DFT results

- MnIn<sub>2</sub>Zr<sub>2</sub>Se<sub>6</sub> (space group C2/m): r2SCAN+rVV10 rigidity modulus 23.7 GPa, Young's modulus (Y) 58.3 GPa, Poisson coefficient 0.23, ρ 5.41 g/cm^3, B 35.4 GPa, A^U 0.58
- Tl<sub>3</sub>AgMn<sub>2</sub>Br<sub>9</sub> (space group P-3m1): DFT-HSE06 calculated single-spin-channel band gap 4.46 eV
- Cu<sub>4</sub>Au<sub>3</sub>Zn<sub>4</sub> (space group Immm): DFT-r2SCAN worst-axis ρ<sub>0λ</sub> 11.3 ×10⁻¹⁶ Ω m²
- Ho(CO<sub>3</sub>)(OH) (space group P2<sub>1</sub>2<sub>1</sub>2<sub>1</sub>): DFT-r2SCAN average volume per atom 10.0 Å³ per atom